First-principles data

Co4Ni3 (I4/mmm) by DFT-r2SCAN => total spin moment per formula unit 9.37 μB
Rb2BeF4 (Pnma) by PBE0 => total spin moment per formula unit 0.00 μB
GaNbF6 (R-3) by DFT-r2SCAN => total spin moment per formula unit 0.00 μB
CuFeCrO$_{3}$ (P$\bar{3}$) by r2SCAN+U => total spin moment per formula unit 0.87 μB
TbTi2Ga4 (I4/mmm) by revTPSS (remark: 4f moments left out) => total spin moment per formula unit 0.00 μB
Co$_{7}$NiGe$_{4}$ (C2/m) by DFT-PBEsol (remark: another spin order may be lower) => total spin moment per formula unit 2.42 μB
Mg$_{2}$BN$_{2}$Br (P$\bar{6}$m2) by r2SCAN+rVV10 => total spin moment per formula unit 0.00 μB
LiZn$_{5}$N$_{4}$ (P$\bar{4}$2m) by DFT-r2SCAN => total spin moment per formula unit 0.00 μB
Cr5VO10 (P-1) by r2SCAN+U => total spin moment per formula unit 0.00 μB
IrMn (P4/mmm) by DFT-PBEsol (remark: doubtful; other calculations of this phase find no net moment) => total spin moment per formula unit 0.98 μB
Sr2PuCl8 (C2/m) by r2SCAN+rVV10 => total spin moment per formula unit 4.00 μB
Zr$_{3}$AlC$_{2}$ MAX phase by DFT-r2SCAN => total spin moment per formula unit 0.00 μB